HSE06 without dispersion (on r2SCAN+rVV10's structures) run on V₇CH₃Se₁₄ (space group P3), scheme: MBD-FI, parts: layers finished: exfoliation energy (HSE06, no vdW correction) = -2.9 meV/Å^2
r2SCAN run on LiSrN (space group P4₂/mmc) finished: slope of E_g versus pressure = 9.0 meV/GPa, calculated bandgap volume deformation potential α_V = -0.52 eV, calculated rate of change of the minimum vertical gap with the natural logarithm of volume = -2.47 eV, bulk modulus = 58.3 GPa
HSE06 run on HfIrCuAl (space group F4̄3m) finished: elastic modulus C44 = 59.63 GPa, Voigt-Reuss-Hill Poisson ratio ν_VRH = 0.388, longitudinal acoustic velocity (polycrystalline average) = 4.405 km/s, transverse sound velocity v_t of the polycrystalline aggregate = 1.886 km/s, Debye temperature from elastic constants = 255.3 K
HSE06 run on diopside (CaMgSi₂O₆), praseodymium at the calcium position (remark: 4f levels left out) finished: trap level E_t − E_v (3-/2-) = 6.94 eV, trap depth E_c − E_t (3-/2-) = 0.07 eV
r2SCAN run on Pd₃Pt₂Au₄ (space group C2/m) finished: interband imaginary permittivity ε″ at 3 eV = 10, interband imaginary permittivity ε″ at 5 eV = 5.0
r2SCAN run on Au₆ZnBi (space group P4/mmm) (remark: elastically unstable) finished: stiffness matrix element C11 = 120 GPa, stiffness matrix element C12 = 135 GPa, stiffness matrix element C13 = 111 GPa, stiffness matrix element C33 = 109 GPa, stiffness matrix element C44 = -12.1 GPa, stiffness matrix element C66 = 21.3 GPa
HSE06+BSE run on GaPO₄ (space group Cmcm), in the unit cell of GaVO₄ finished: real part of the complex refractive index at 589 nm with excitonic effects = 1.825 [measured: unstrained GaPO4 (quartz type, P3121): refractive index = 1.603 (at 589 nm)]
r2SCAN+D4 run on AuAlS₂ (space group Pccm) finished: average electron effective mass = 0.37 m0